Calculations on orthorhombic Al2In2PAs3 (space group Fmm2) with PBEsol yield a volume of the conventional unit cell of 788.4 Å³ and a number of formula units Z of 4.
With PBEsol, we obtain for trigonal GaInP2 (space group P3m1) a cell volume (4 atoms) of 90.73 Å³.